First-principles data

When Bi₂LiSbO₆ in R3 is calculated with HSE06, the magnetic moment is 0.00 μB per formula unit.

We ran r2SCAN+rVV10 on Mg₄CsP₃ in P4/mmm and found that its magnetic moment per formula unit is 0.00 μB.

We ran r²SCAN on IrCoMn₂ in I4̄m2 and found that its total magnetic moment per formula unit is 2.02 μB.

When AuInTe2 in I-42d is calculated with r²SCAN, the total magnetic moment per formula unit is 0.00 μB.